Boltzmann equation in the hybrid HSE06+D3 gives Sn2Te3 (R-3m) (remark: without scattering by electrons; metallic, and in good metals electrons carry most of the heat; the lattice part leaves out scattering by electrons, so may be too high) an anisotropy factor κ$_{lat}$(max)/κ$_{lat}$(min) at room temperature from the BTE with the HSE06 hybrid functional of 1.47, a HSE06 lattice thermal conductivity along the least conductive direction at room temperature of 1.82 W/m-K and an average κ$_{L}$ at room temperature (HSE06, BTE) of 2.39 W/m-K.